DFT results

| Crystal | Symmetry | Functional | Result |
|---|---|---|---|
| La$_2$Ta$_2$O$_7$F$_2$ | C2/m | DFT-r2SCAN | vibrational entropy at 50 K 21 J/(mol K); vibrational entropy at 100 K 77 J/(mol K); vibrational entropy at 200 K 195 J/(mol K); vibrational entropy at 298 K 291 J/(mol K); vibrational entropy at 600 K 490 J/(mol K); vibrational entropy at 1000 K 649 J/(mol K) |
| InSn$_2$Te$_3$ | P$\bar{3}$m1 | r2SCAN+rVV10, harmonic | ratio of upper to lower edge energy of the lowest-energy phonon gap with the r2SCAN meta-GGA (taken as 1 if gapless) 1; zero-point energy (r2SCAN) 14.9 meV/atom; r2SCAN vibrational entropy at 298 K 298.8 J/(mol K) |